{"compound": "Rb3Na2AuSb2", "space_group": "R-3m, No. 166", "method": "PET-MAD-S 1.6 (machine-learned potential)", "unit-cell volume (hexagonal axes, 24 atoms) [Å³]": 816.5}